We ran DFT (r2SCAN) on ordered ScPtIn1.5Al0.5 [Cm, No. 8] and found that its density of states at the Fermi level is 0.39 per eV per atom.

When Ba5Ca7 [Pmm2] is calculated with DFT (r2SCAN), the density of states at the Fermi level is 0.89 per eV per atom.

We ran r2SCAN+rVV10 on the indium tin selenide In3SnSe4 [I4/mmm, No. 139] and found that its density of states at the Fermi level is 0.42 per eV per atom.

When Co4Ni8Rh intermetallic [C2/m, No. 12] is calculated with DFT (r2SCAN), the density of states at the Fermi level is 0.86 per eV per atom.

When DyCdGa intermetallic [P-62m, No. 189] is calculated with DFT (r2SCAN), the density of states at the Fermi level is 0.12 per eV per atom.

When Ca2AgAu3 intermetallic [Cm, No. 8] is calculated with DFT (r2SCAN), the density of states at the Fermi level is 0.30 per eV per atom.

We ran DFT (r2SCAN) on BaMgIn intermetallic [Pnma, No. 62] and found that its density of states at the Fermi level is 0.97 per eV per atom.

When La8RuAu2 intermetallic [C2/m, No. 12] is calculated with DFT (r2SCAN), the density of states at the Fermi level is 0.97 per eV per atom.